Computed values

Compound, Space group, Method, Log moment slope with log volume, Hydrostatic bulk modulus [GPa]
Ti2ZnO, "Cmcm, No. 63", r2SCAN, 3.73, 156
Hf2NiPt9, "P4/mmm, No. 123", r2SCAN, 1.05, 243
Y2MnPt4Al3, "P-4m2, No. 115", r2SCAN, 0.52, 134
La2MnGa6, "Fm-3m, No. 225", r2SCAN, 1.01, 70.9